Computed values

orthorhombic Sr₃Pd₃Ga₂ (Cmcm)
functional: r²SCAN
permittivity at 633 nm (ε1): -7.2
permittivity at 633 nm (ε2): 13

monoclinic AsTe₂ (C2/m)
functional: r²SCAN+rVV10
colour CIELAB (L*): 83
colour CIELAB (a*): 0.00
colour CIELAB (b*): -3
colour CIELAB (C*): 3

tetragonal TiNiSi₂ (P4/mmm)
functional: AM05
density of states within about 0.2 eV of the Fermi level: 0.487 states/eV per atom
mean Fermi velocity: 4.159 10⁵ m/s

chalcopyrite zinc tin diphosphide
functional: r²SCAN
mean Bader basin volume (Zn): 14.8 Å³
mean Bader basin volume (Sn): 21.9 Å³
mean Bader basin volume (P): 26.9 Å³

rhombohedral HgZn₂S₃ (R3m)
functional: r²SCAN
mean electron effective mass: 0.14 electron masses

monoclinic MoPt₂Se₅Te (Cm), [010] axis strained by +1.5%, remaining dimensions unchanged
functional: HSE
computed smallest direct gap: 0.511 eV

Tl2InGaCl6 (R-3)
functional: r²SCAN+rVV10
mean electron effective mass: 0.53 electron masses

orthorhombic YPdAu₂ (Pmmn)
functional: r²SCAN
elastic constant (C44): 41.8 GPa
elastic constant (C55): 27.7 GPa
elastic constant (C66): 31.9 GPa